First-principles data

We ran DFT (r2SCAN) on PtIr4 [No. 87] and found that its unscreened plasma energy of free electrons is 7.92 eV, its plasmonic quality −ε1/ε2 at 633 nm is 0.71, its sunlight absorbed by an opaque piece is 20 %, its daylight through a 10 nm film is 10 %, its width of hyperbolic range is 0.00 eV and its mean interband ε2 from 800 to 2500 nm is 78.